Cd2CoReO6 (space group P21/c)
functional: r²SCAN
remark: another spin order may be lower
total spin moment: 2.0 μB per formula unit

Lu2Nb3N (space group P4/nmm)
functional: r²SCAN
remark: the magnetic order is undecided
total spin moment: 0.1 μB per formula unit